{"compound": "B2CsNbO6", "space_group": "Pmn21", "method": "DFT-PBEsol", "unit cell volume [Å³]": 293.8, "number of formula units Z": 2}